{"compound": "tetragonal Ga2Fe4Mn2C", "space_group": "P4/mmm", "method": "r2SCAN meta-GGA", "Drude plasma frequency [eV]": 4.07, "rms electron group velocity at EF [×10⁵ m/s]": 3.91, "figure of merit ρ0λ [×10⁻¹⁶ Ω m²]": 13.4, "lowest Drude plasma frequency [eV]": 3.76, "highest plasma frequency ωp in any direction [eV]": 4.22, "resistivity–mean free path product along the best axis [×10⁻¹⁶ Ω m²]": 13.2}
{"compound": "orthorhombic Zn2SiO4", "space_group": "Pbam", "method": "optB86b-vdW", "electron band mass [m_e]": 0.29}